{"compound": "Se3 Te1 V2", "space_group": "P6̄m2", "method": "rev-vdW-DF2", "unit cell volume [Å³]": 254.2, "number of formula units Z": 2}
{"compound": "TlLuO2", "space_group": "R-3m", "method": "r²SCAN", "volume of the conventional unit cell (hexagonal axes, Z = 3) [Å³]": 193.4}
{"compound": "Zr2ZnAl3", "space_group": "P63/mmc", "method": "r²SCAN", "unit-cell volume (Z = 2) [Å³]": 207.6}
{"compound": "Er9 Mn1 W4", "space_group": "P6₃/mmc", "method": "GGA-PBE", "unit cell volume (28 atoms) [Å³]": 672.8}
{"compound": "S2 Se2 Sn1 Ti1", "space_group": "Pm", "method": "r2SCAN+D3(BJ)-ATM", "volume of the conventional unit cell [Å³]": 139.3, "number of atoms in the cell": 6}
{"compound": "Ga3 Pt2", "space_group": "P3̄m1", "method": "SevenNet-0 (machine-learned potential)", "volume of the conventional unit cell [Å³]": 85.07, "number of atoms in the cell": 5}
{"compound": "Au1 In1 Pd4", "space_group": "P3m1", "method": "r²SCAN", "unit cell volume (6 atoms) [Å³]": 98.48}
{"compound": "Al1 Ir1 Mg1 Ti1", "space_group": "F4̄3m", "method": "GGA-PBEsol", "conventional cell volume (Z = 4) [Å³]": 237.6}
{"compound": "In1 Se2 Y1", "space_group": "Amm2", "method": "GGA-PBEsol", "volume of the conventional unit cell [Å³]": 186.5, "number of formula units Z": 2, "volume per atom [Å³]": 23.32}
{"compound": "Zn2LaAs2", "space_group": "P-3m1", "method": "r2SCAN+SOC", "conventional cell volume [Å³]": 110.0, "number of atoms in the cell": 5}
{"compound": "Cd4 S3 Se2 Sn1", "space_group": "R3m", "method": "GGA-PBEsol", "cell volume (hexagonal axes, 30 atoms) [Å³]": 824.1, "volume per atom [Å³]": 27.47}
{"compound": "In1 La1 O4 Sr1", "space_group": "Pnma", "method": "r²SCAN", "volume of the unit cell (Z = 4) [Å³]": 415.0, "volume per atom [Å³]": 14.82}
{"compound": "Ca1 Mg1 O6 Ti2", "space_group": "Pmn2₁", "method": "r²SCAN", "unit-cell volume (Z = 2) [Å³]": 211.0}
{"compound": "La1 O1 Sb1 Zn1", "space_group": "P4/nmm", "method": "GGA-PBE", "unit-cell volume (8 atoms) [Å³]": 173.9, "volume per atom [Å³]": 21.74}
{"compound": "ordered ScGa₀.₅Al₀.₅O₃", "space_group": "Cm", "method": "GGA-PBEsol", "unit cell volume (20 atoms) [Å³]": 218.0, "volume per atom [Å³]": 10.90}
{"compound": "Ge1 Li1 Na1 S4 Sr1", "space_group": "I4̄", "method": "r²SCAN", "unit-cell volume [Å³]": 357.4, "number of formula units Z": 2, "volume per atom [Å³]": 22.34}
{"compound": "Mo1 Se4 Zr1", "space_group": "P6̄m2", "method": "GFN1-xTB (tight binding)", "remark": "doubtful: it relaxed to a cell whose proportions differ from the given one's by over 8%", "conventional cell volume [Å³]": 131.7, "number of formula units Z": 1}
{"compound": "Ge5 Se12 Sn1", "space_group": "C2", "method": "r²SCAN", "unit cell volume [Å³]": 1119, "number of formula units Z": 2}
{"compound": "Mn11FePt4Pd2Ni2", "space_group": "I4mm", "method": "PET-OMat-S (machine-learned potential)", "remark": "doubtful: it relaxed to a cell whose proportions differ from the given one's by over 8%", "volume of the conventional unit cell [Å³]": 557.1, "number of formula units Z": 2, "volume per atom [Å³]": 13.93}
{"compound": "Ga1 Pt1 Ti1", "space_group": "P6₃/mmc", "method": "HISS+SOC", "conventional cell volume (6 atoms) [Å³]": 89.84}
{"compound": "Cu3Au-type TiPt₃", "method": "GGA-PBE", "cell volume [Å³]": 61.40, "number of atoms in the cell": 4}
{"compound": "Br2 Cs1 F2 Rb1", "space_group": "Cmcm", "method": "r²SCAN", "cell volume V [Å³]": 695.1, "number of formula units Z": 4}
{"compound": "Ba2 O15 P5 Rb1", "space_group": "Pc", "method": "optB86b-vdW", "volume of the conventional unit cell [Å³]": 690.0, "number of formula units Z": 2, "volume per atom [Å³]": 15.00}
{"compound": "Cs1 F3 Sr1", "space_group": "R3̄c", "method": "GGA-PBEsol", "remark": "doubtful", "unit cell volume (hexagonal axes) [Å³]": 628.8, "number of atoms in the cell": 30, "volume per atom [Å³]": 20.96}